First-principles data

| crystal | space group | functional | result |
|---|---|---|---|
| Pt5PdTe4S8 | P1 | r2SCAN+D3(BJ) | cell volume 382.4 Å³; number of formula units Z 1 |
| Pd5Te2 | C2/m | r2SCAN | cell volume (28 atoms) 490.3 Å³; volume per atom 17.51 Å³ |